| Crystal | Space group | Theory | Result |
|---|---|---|---|
| Ge1 O5 W1 | I4mm | GGA-PBE | cell volume V (Z = 2) 232.0 Å³ |
| Bi2 Si1 Ta3 | C2 | r2SCAN+rVV10 | unit cell volume 3342 Å³; number of formula units Z 24 |
| SrAg₂ intermetallic | C2/m | SevenNet-l3i5 (machine-learned potential) | unit-cell volume (Z = 4) 319.1 Å³ |
| lanthanum platinum germanide La₂PtGe₃ | Pmm2 | GGA-PBEsol | unit cell volume (Z = 1) 135.0 Å³ |